Simulation summary

Cu3WTi4 (P4/mmm, tetragonal) / TPSS (remark: another spin order may be lower) / total magnetic moment per formula unit 2.00 μB
MnTa2Mg (P4/mmm, tetragonal) / r2SCAN / net magnetic moment 0.00 μB per formula unit
Sn15TiCa8O40 (Cm, monoclinic) / HSE06 / magnetic moment 0.00 μB/formula unit
Rb2ScInO4 (P2/m) / r2SCAN / total magnetic moment 0.00 μB per formula unit
MnHfSr2O6 (Fm-3m, cubic) / PBE+U / magnetic moment per formula unit 0.00 μB
NbTaSe6 (Pm, monoclinic) / rev-vdW-DF2 / total magnetic moment 0.00 μB/formula unit
Fe4Co5Ge3O16 (C2, monoclinic) / r2SCAN / net magnetic moment 27.00 μB per formula unit
chalcopyrite SnZnAs2 (I-42d, tetragonal) / r2SCAN / net moment per formula unit 0.00 μB
Cu4Ni3Co (P-4m2, tetragonal) / LDA (remark: another spin order may be lower) / magnetic moment 2.54 μB per formula unit
GaAuAg3 (Pnma, orthorhombic) / r2SCAN / total spin moment 0.00 μB/formula unit
PdIn2Cu3Ag3Co3 (P3m1, trigonal) / PBE (remark: another spin order may be lower) / total magnetic moment 4.82 μB/formula unit
MnSrBaTeO6 (F-43m, cubic) / WC (remark: not the ground state) / magnetic moment 5.0 μB per formula unit
GaCu3Lu2O6 (P6_3/mcm, hexagonal) / r²SCAN+U / magnetic moment 0.00 μB/formula unit
Hf2VCr2N5 (R3m) / r2SCAN (remark: doubtful; another spin order may be lower) / total magnetic moment per formula unit 2.03 μB
PdPtFeMn (Imm2, orthorhombic) / r2SCAN / magnetic moment 0.00 μB per formula unit
InMg2Ba8 (Immm, orthorhombic) / r2SCAN / magnetic moment per formula unit 3.40 μB
GePN3 (C2/c, monoclinic) / r²SCAN+rVV10 / magnetic moment 0.00 μB/formula unit
Ga4Eu (I4/mmm, tetragonal) / LAK / magnetic moment 6.90 μB per formula unit
double perovskite OsScCa2O6 / HSE06 (remark: not the ground state) / magnetic moment per formula unit 3.0 μB
Sc2TeO6 (P-31m, trigonal) / HSE06 / net magnetic moment 0.00 μB/formula unit
TiAl6NiO12 (R-3, rhombohedral) / r²SCANh (remark: the magnetic order is undecided) / magnetic moment per formula unit 0.00 μB
NiNa4TeO6 (P-1, triclinic) / PBE+U / magnetic moment 2.00 μB/formula unit
Fe6Si2B (P-62m, hexagonal) / r2SCAN / total magnetic moment 13.29 μB per formula unit
CrAgOF4 (P-1, triclinic) / r²SCAN+U / magnetic moment 1.00 μB per formula unit